compound; space group; functional; result
Mg8Fe2O11; P-3m1; r2SCAN, by a search for non-collinear orders; net magnetic moment (non-collinear calculation) 0.00 μB per formula unit
Mg3Cu8Zn; Cm; r2SCAN meta-GGA; mean density of states in a window of roughly ±0.4 eV centred on E_F 0.359 states/eV per atom